DFT results

formula; symmetry; method; remark; formation enthalpy [eV/atom]
FeCo; Amm2; HSE06; doubtful: it relaxed to a cell whose proportions differ from the given one's by over 8%; -0.1
Ti3C2Cl2; No. 166; r2SCAN; -; -1.4
YSO; No. 1; BLYP; -; -2.5
Ba4PO; P2/m; HSE06; doubtful: it includes the strain energy of another functional's geometry; -1.2
ordered Cd0.75Hg0.25S; No. 38; PET-OMat-S (machine-learned potential); -; -0.5
filled skutterudite Ru4CeP12; -; rev-vdW-DF2; -; -0.7
Mg2CuO3; No. 12; r2SCAN; -; -2.2
ZrAu6Ga; C2/m; r2SCAN; -; -0.3
Zn3AuRh2Y3; No. 189; r2SCAN; -; -0.7
Zn2Pb3STe4; No. 8; optB88-vdW; -; -0.4
Ga2PtLi; No. 225; r2SCAN; -; -0.7
ScSi3N5; Pnma; r2SCAN; -; -1.4